First-principles data

kesterite Ag2ZnGeS4 (space group I-4) by ensemble Monte Carlo (on r2SCAN's valleys corrected by HSE06) -> transient electron drift velocity averaged over the initial 50 nm at 20 kV/cm 0.77 10⁷ cm/s, electron drift velocity at 20 kV/cm 0.949 10⁷ cm/s
LaCuF5 (space group C2/c) by r²SCAN -> minimum copper–fluorine bond distance d_min 1.86 Å, minimum lanthanum–fluorine bond distance d_min 2.32 Å
CaAuF6 (space group P-1) by r²SCAN -> ΔEf -2.2 eV per atom
NiSb2O4 (space group P42/mbc) by r2SCAN+U -> ΔEf -1.4 eV per atom
cubic BaF2 (space group Fm-3m), interstitial Ba, in the growth that favours it most by r2SCAN with HSE06 band edges (remark: further charges may be stable) -> E_form at the VBM (q = +2) -10.75 eV, E_form at the VBM (q = +1) -3.71 eV
PtS (space group P42/mmc), -1.5% uniaxial strain along [100], other dimensions held by GFN1-xTB (tight binding) (remark: without LO-TO splitting) -> ω_max(Γ) 378 cm^-1
monoclinic K3CeU2Te6 (space group C2/m) by r2SCAN+rVV10 -> electron effective mass me* along the b direction 7.8 m₀, effective electron mass at 3° to the a* axis 8.0 m₀, electron effective mass me* at 3° from c 10 m₀
cubic MgTiCuZn (space group F-43m), +3% biaxial strain in the (110) plane by SevenNet-l3i5 (machine-learned potential) (remark: without LO-TO splitting) -> ω_max(Γ) 270 cm^-1
AuZnIn (space group F-43m) by r²SCAN -> imaginary part of the interband dielectric function at 0.5 eV 24, imaginary part of the interband dielectric function at 0.75 eV 24, imaginary part of the interband dielectric function at 1 eV 24, imaginary part of the interband dielectric function at 1.25 eV 23, imaginary part of the interband dielectric function at 1.5 eV 15, imaginary part of the interband dielectric function at 2 eV 7.8
monoclinic Sr2YNbO6 (space group P21/c), at 600 K by r²SCAN -> a-axis lattice thermal conductivity of a single 100 nm grain 1.6 W/(m·K), single-grain lattice thermal conductivity κl (b axis, 100 nm grain) 1.5 W/(m·K), phonon thermal conductivity in the c direction inside one 100 nm grain 1.6 W/(m·K)
monoclinic KDy2Cl7 (space group P21/c) by r2SCAN+rVV10 (remark: 4f levels left out) -> energy above the hull (EAH) 0.0 meV/atom, density 3.82 g/cm3
trigonal Zr6IrTe2 (space group P31m) by r2SCAN-L -> electronic density of states near the Fermi level (within about 0.4 eV) 0.699 states/eV per atom
HgSbAs (space group P3m1) by r2SCAN+rVV10 -> magnitude of e²qQ/h at the As site 4.72 MHz, highest ν_NQR(As) 2.36 MHz
tetragonal La2CoPt3As4 (space group P-4m2) by r²SCAN -> calculated SOC-corrected band gap 0.00 eV
Pt deposited on a-Al2O3 by r²SCAN (remark: a learned potential made the glass) -> work function Φ of the detached electrode 5.42 eV, unrelaxed work of adhesion 1.11 J/m²
SrIn2O4(100) covered by HfSiO4(100) by r2SCAN+rVV10 with HSE06 band edges -> valence band offset (HfSiO4 relative to SrIn2O4) -0.51 eV, conduction band offset (HfSiO4 relative to SrIn2O4) 3.29 eV
orthorhombic HgBeSe2 (space group Pna21) by r2SCAN + spin-orbit coupling -> valence-band spin-orbit splitting ΔSO 0.35 eV, SOC-induced valence-band spin splitting 0.00 meV, valence-band spin-splitting coefficient α 0.06 eV Å, conduction-band spin splitting 0.00 meV, coefficient α of the linear-in-k spin splitting in the conduction band 0.06 eV Å
trigonal Cs3Li2NpBr9 (space group P-3m1) by r2SCAN+U -> main component Vzz of the EFG tensor at Li 0.121 ×10²¹ V/m², EFG asymmetry parameter η at the Li site 0.00, magnitude of e²qQ/h at the Li site 0.117 MHz, highest ν_NQR(Li) 0.058 MHz
Er2CrS4 (space group Pca21) by HSE (remark: 4f levels left out) -> calculated direct gap Eg^dir 1.19 eV
orthorhombic Sr2Ni3Si2 (space group Pmma) by r²SCAN -> exothermicity of the N2 uptake reaction 4.28 eV per molecule, relative mass taken up as N2 in the first step 3.4 %
stannite-type Cu2HgGeTe4 by PET-OMAD-S (machine-learned potential) (remark: without LO-TO splitting) -> ω_max(Γ) 216 cm^-1
Ti4Sb3 (space group I-43d) by r²SCAN -> DOS(EF) (with SOC) 0.91 per eV per atom
monoclinic Ag3TiBr2F6 (space group C2/m) by r²SCAN -> ρ × λ (worst axis) 111 ×10⁻¹⁶ Ω m², degree of transport spin polarisation -53 %
BaAl2Te4 (space group I422) by r2SCAN+rVV10 -> band gap pressure coefficient -66.6 meV/GPa, calculated dE_g/d ln V 1.76 eV, calculated derivative of the smallest direct gap with respect to ln V 0.01 eV, bulk modulus 26.4 GPa